First-principles data

formula	space group	functional	result
ScNbSn4	F222	PET-OMAD-S (machine-learned potential)	unit cell volume (24 atoms) 511.8 Å³
CdHgS2	R3m	r2SCAN	unit cell volume (hexagonal axes) 309.7 Å³; number of formula units Z 3
PtPdSi2	P2_1/m	PBEsol	unit cell volume (8 atoms) 117.8 Å³
GeSi5N8	R-3m	SevenNet-l3i5+D3(BJ) (machine-learned potential)	unit cell volume (hexagonal axes) 358.9 Å³; number of formula units Z 3